Simulation summary

* Al6BSb7 (R3m): PET-OMat-S (machine-learned potential) lowest optical phonon at the zone centre (negative if imaginary) 28.83 cm⁻¹
* Zr3Co8Ga (R3m): r²SCAN+SOC magnetic hardness parameter 0.69, bound on the energy product 88 kJ/m³, spin magnetisation 0.67 T
* Y2CrMnC4 (Pmm2): r2SCAN density 5.38 g/cm³, cohesive energy 5.98 eV/atom, states at Fermi level 0.296 per eV per atom
* C19H16O (Cc): r²SCAN+rVV10 shifted to the HSE06 gap onset of direct absorption at 1 per μm 3.08 eV, calculated onset above band gap 0.00 eV, onset of direct absorption at 10 per μm 3.13 eV, direct absorption at 589 nm 0.00 per μm, efficiency of an ideal solar cell 0.5 μm thick by direct absorption 3.7 %
* Sn(100) in contact with polar orthorhombic hafnia-type ZrO2(110): r²SCAN+rVV10 with HSE06 band edges electron barrier 1.78 eV
* Ba3Rh(BO3)3 (R-3): r2SCAN shear modulus 43.2 GPa, Young's modulus 113 GPa, Poisson ratio 0.30, density 5.42 g/cm³, hydrostatic bulk modulus 93.1 GPa, universal anisotropy index 0.47
* SrHgGeSe4 (Ama2): r²SCAN+rVV10 and r²SCAN largest longitudinal e 0.18 C/m², largest longitudinal d 3.0 pC/N, largest shear d 6.2 pC/N, size of hydrostatic d 4.4 pC/N, largest longitudinal g 25.9 mV m/N, largest thickness coupling k2 0.4 %
* MnFeGa2 (P4/mmm), (111) slab: r2SCAN adsorption energy of whole N2 in r2SCAN -0.23 eV
* Ti3Pd4P4 (Pm): r2SCAN volume 15 Å³/atom
* Ti4Co3 (R-3): r2SCAN bulk modulus 136 GPa
* holmium hydride oxide (F-43m), electrons: HSE06 highest power factor over relaxation time (300 K) 22 ×10¹⁰ W/(m K² s), highest power factor over relaxation time (600 K) 64 ×10¹⁰ W/(m K² s), highest power factor over relaxation time (900 K) 120 ×10¹⁰ W/(m K² s)
* Sr2Sn(100) [Pnma]/SiO2(10-10) [P3221]: r²SCAN+rVV10 shortest distance across 2.32 Å
* HfMoN2 (Pnma): r2SCAN plasma frequency 3.05 eV, rms Fermi velocity 3.82 ×10⁵ m/s, resistivity times mean free path 23.3 ×10⁻¹⁶ Ω m², lowest plasma frequency 2.52 eV, highest plasma frequency 3.74 eV, resistivity times mean free path along best axis 17.2 ×10⁻¹⁶ Ω m²
* Sc2Au4Zn5 (Fmmm): r2SCAN shear modulus 40.3 GPa, Young's modulus 108 GPa, Poisson ratio 0.34, density 10.2 g/cm³, hydrostatic bulk modulus 111 GPa, universal anisotropy index 1.4
* AgZnAl2 (C2/m): r2SCAN field gradient Vzz (Ag) -5.07 ×10²¹ V/m², field gradient's asymmetry (Ag) 0.14, field gradient Vzz (Zn) -3.71 ×10²¹ V/m², field gradient's asymmetry (Zn) 0.14, quadrupole coupling size (Zn) 10.9 MHz, highest NQR line (Zn) 3.27 MHz
* Ba2Ag2SeTeF2 (P4mm), -1.5% biaxial strain in the (100) plane: TASK calculated smallest direct gap 2.512 eV
* GeSbSeS glass (atomic ratio Ge:Sb:Se:S = 23:6:47:24): r²SCAN+rVV10 (remark: a learned potential made the glass; this method failed its lab check; its conductivities tend to be low) Allen-Feldman thermal conductivity (600 K) 0.132 W/(m K)
* CH3CoNa3O7P2 (P21/m): r²SCAN+rVV10 magnetic moment 0.0 μB/atom
* Ag3PS4 (Pmn21), F on S's site, site 4b at 0.22 0.66 0.57, in the growth that favours it most: r²SCAN with HSE06 band edges formation energy with Fermi level in mid gap 1.00 eV
* Cs2Rb(CO3)2 (C2/m): r2SCAN magnetisation 0.055 T, spin polarisation at Fermi level -100 %
* PtSbSe (Pmn21): PBEsol volume 22 Å³/atom
* monoclinic Cu2SiS3 (Cc), holes: HSE06+SOC Seebeck coefficient at 300 K (doping 1e+18 per cm³) 601 μV/K, Seebeck coefficient at 300 K (doping 1e+19 per cm³) 404 μV/K, Seebeck coefficient at 300 K (doping 1e+20 per cm³) 219 μV/K, Seebeck coefficient at 300 K (doping 1e+21 per cm³) 84 μV/K
* ThOs2P2 (Pnma), (101) surface: r2SCAN (remark: may be polar) surface energy 1.6 J/m2
* TbInSiO5 (P21/c): r²SCAN+rVV10 (remark: 4f moments left out) magnetic moment 0.0 μB/atom